Simulation summary

When TaV₅Mo₂ (space group I4/mmm) is calculated with r2SCAN meta-GGA, the states at the Fermi level per eV per atom of its element (Ta 5d) is 0.64, the states at the Fermi level per eV per atom of its element (V 3d) is 1.06 and the states at the Fermi level per eV per atom of its element (Mo 4d) is 0.50.

When NH₃BH₃ (space group Pmn2₁) is calculated with HSE06 hybrid DFT, the calculated band gap is 7.43 eV.

When fluorite-type CaF₂(111) with a Hf(0001) overlayer is calculated with r2SCAN+rVV10, the spacing is 2.16 Å.

We ran r2SCAN meta-GGA on Hf2TiN (space group Immm) and found that its plasma energy (a) is 4.7 eV, its plasma energy (b) is 2.9 eV and its plasma energy (c) is 3.2 eV.